DFT results

Formula; Functional; Remark; Result
GaAs0.0625Sb0.9375/In0.5625Al0.4375As on In0.5Ga0.5As(001); HSE06 + spin-orbit coupling; -; "ΔE_c (In₀.₅₆₂₅Al₀.₄₃₇₅As relative to GaAs₀.₀₆₂₅Sb₀.₉₃₇₅) -0.422 eV; ΔE_v (GaAs₀.₀₆₂₅Sb₀.₉₃₇₅ relative to In₀.₅₆₂₅Al₀.₄₃₇₅As) 1.05 eV; calculated band gap E_g of GaAs₀.₀₆₂₅Sb₀.₉₃₇₅ 0.672 eV; calculated band gap E_g of In₀.₅₆₂₅Al₀.₄₃₇₅As 1.30 eV"
interface of CaZrO₃ with La₀.₅Y₀.₅InO₃ on a (001) La₀.₅Y₀.₅InO₃ substrate; a dielectric-dependent hybrid + spin-orbit coupling; this method failed a lab check: barrier for electrons; ΔE_c (La₀.₅Y₀.₅InO₃ relative to CaZrO₃) -0.703 eV